First-principles data

| crystal | symmetry | method | remark | result |
|---|---|---|---|---|
| CClN | Pmmn | rVV10 | - | unit cell volume (Z = 2) 113.9 Å³ |
| AuSn3 | Pm-3m | PET-OMAD-S (machine-learned potential) | - | unit cell volume (Z = 1) 94.67 Å³ |
| CsCl-type ruthenium aluminide | - | PET-OMAD-S (machine-learned potential) | - | unit-cell volume 26.31 Å³; number of atoms in the cell 2 |
| LaSc3Co4Ge2Si2 | I4mm | SevenNet-0 (machine-learned potential) | - | unit cell volume (Z = 2) 412.1 Å³ |
| Zn₆S₃TeSe₂ | C2, no. 5 | r2SCAN meta-GGA | - | unit cell volume 527.7 Å³; number of formula units Z 2 |
| In₂Al₂NAs₃ | Pmm2, no. 25 | PET-OMat-S (machine-learned potential) | - | cell volume V (8 atoms) 178.8 Å³ |
| La₂Rh intermetallic | Pnma, no. 62 | r2SCAN meta-GGA | - | unit cell volume (Z = 4) 341.4 Å³; volume per atom 28.45 Å³ |
| Sr₂BN₂F | Pnma, no. 62 | r2SCAN+rVV10 | - | cell volume 388.1 Å³; number of atoms in the cell 24; volume per atom 16.17 Å³ |
| lutetium cobalt boride LuCo₂B₂ | I4/mmm, no. 139 | r2SCAN meta-GGA | - | unit-cell volume 110.3 Å³; number of atoms in the cell 10 |
| K₄ZnPF₃ | P6₃/mmc, no. 194 | r2SCAN+rVV10 | - | unit-cell volume 367.0 Å³; number of atoms in the cell 18 |
| (NS₂Cl₂)(BCl₄) | Cm, no. 8 | r2SCAN+D4 | - | unit cell volume 483.0 Å³; number of formula units Z 2 |
| aluminum hafnium nitride Al₂HfN₃ | P3m1, no. 156 | r2SCAN meta-GGA | - | unit cell volume 781.9 Å³; number of atoms in the cell 72 |
| cubic boron arsenide | F4̄3m, no. 216 | DFT (PBEsol) | - | volume of the unit cell 109.1 Å³; number of formula units Z 4 |
| hafnium tin sulfide HfSnS₄ | I4̄, no. 82 | DFT (PBEsol) | - | cell volume V 334.1 Å³; number of atoms in the cell 12 |
| Ho₄Si₂O₇S₃ | I4₁/amd, no. 141 | r2SCAN meta-GGA | - | volume of the conventional unit cell 1823 Å³; number of formula units Z 8 |
| WO₃ (tungsten(VI) oxide) | R3c, no. 161 | r2SCAN meta-GGA | - | unit cell volume (hexagonal axes) 323.0 Å³; number of atoms in the cell 24; volume per atom 13.46 Å³ |
| YMnIr₂Al intermetallic | I4̄m2, no. 119 | HSEsol | not the ground state | unit cell volume (10 atoms) 176.9 Å³ |
| Zn₂SSe | P4̄m2, no. 115 | CHGNet 0.3.0 (machine-learned potential) | - | volume of the conventional unit cell 87.15 Å³; number of formula units Z 1 |
| Li₂AlPt₃Pd₆ intermetallic | C2/m, no. 12 | r2SCAN-L | - | volume of the conventional unit cell (24 atoms) 352.3 Å³ |
| PtAs₂ (platinum diarsenide) | P3̄m1, no. 164 | MACE-MPA-0 (machine-learned potential) | doubtful: it relaxed to a cell whose proportions differ from the given one's by over 8% | unit cell volume (3 atoms) 58.59 Å³ |
| Na2S3 | Cmc21 | PBE+D3(BJ) | - | volume of the unit cell (Z = 4) 407.0 Å³ |
| NaSrTl₂ intermetallic | Fm3̄m, no. 225 | DFT (PBEsol) | - | cell volume 469.0 Å³; number of formula units Z 4 |
| Sc₃HgGa₂ intermetallic | P4/mmm, no. 123 | r2SCAN meta-GGA | - | unit cell volume 117.4 Å³; number of atoms in the cell 6 |
| HgCdS2 | P3m1 | Stillinger-Weber (force field) | - | unit cell volume 99.94 Å³; number of formula units Z 1; volume per atom 24.98 Å³ |